{"formula": "tetragonal GaZn₃Pt₄", "sg": "I4/mmm", "xc": "PBEsol", "cell volume [Å³]": 225.4, "number of atoms in the cell": 16}
{"formula": "SiO2", "sg": "I-42d", "xc": "r2SCAN", "cell volume [Å³]": 508.3, "number of atoms in the cell": 36, "volume per atom [Å³]": 14.12}
{"formula": "trigonal Al₁₀MoW", "sg": "P312", "xc": "PBE", "cell volume [Å³]": 184.9, "number of atoms in the cell": 12}
{"formula": "monoclinic Ga₂BaGe₂O₈", "sg": "P2₁/c", "xc": "HSE06", "cell volume (52 atoms) [Å³]": 826.8, "volume per atom [Å³]": 15.90}
{"formula": "tetragonal ZnAu₆Mo", "sg": "P4/mmm", "xc": "r2SCAN+rVV10", "cell volume [Å³]": 135.8, "number of formula units Z": 1}
{"formula": "orthorhombic RhNiFeTa", "sg": "Pmmm", "xc": "r2SCAN", "cell volume [Å³]": 52.76, "number of atoms in the cell": 4, "volume per atom [Å³]": 13.19}
{"formula": "tetragonal Ti₂SnPb₃O₉", "sg": "P4/mmm", "xc": "PBEsol", "cell volume [Å³]": 188.5, "number of atoms in the cell": 15}
{"formula": "orthorhombic AlIn₃PSb₃", "sg": "Amm2", "xc": "MS-PBEl", "cell volume [Å³]": 506.3, "number of formula units Z": 2, "volume per atom [Å³]": 31.64}
{"formula": "MoReS4", "sg": "Pm", "xc": "rev-vdW-DF2", "cell volume (6 atoms) [Å³]": 106.6}
{"formula": "tetragonal Ru₂Ge₃", "sg": "I4/mmm", "xc": "r2SCAN", "cell volume (10 atoms) [Å³]": 145.4, "volume per atom [Å³]": 14.54}
{"formula": "tetragonal CuNa₂Te₂", "sg": "I4/mmm", "xc": "r2SCAN+rVV10", "cell volume (Z = 4) [Å³]": 520.6}
{"formula": "trigonal Cu₂Cd₃MgO₆", "sg": "P3m1", "xc": "SevenNet-l3i5 (machine-learned potential)", "cell volume (12 atoms) [Å³]": 169.1, "volume per atom [Å³]": 14.09}
{"formula": "tetragonal GeSc₂Te₄", "sg": "I4̄m2", "xc": "PET-MAD-S 1.6 (machine-learned potential)", "cell volume [Å³]": 413.4, "number of atoms in the cell": 14}
{"formula": "rhombohedral Al₅Cu₂Mn₄CrSi₆", "sg": "R3̄m", "xc": "r2SCAN", "cell volume (hexagonal axes) [Å³]": 770.0, "number of formula units Z": 3}
{"formula": "orthorhombic Pt₂Nb₃Ta₃", "sg": "Pmm2", "xc": "PET-OMat-S (machine-learned potential)", "cell volume [Å³]": 140.2, "number of formula units Z": 1}
{"formula": "monoclinic Rh₂SiP", "sg": "P2₁/m", "xc": "r2SCAN", "cell volume (8 atoms) [Å³]": 111.0}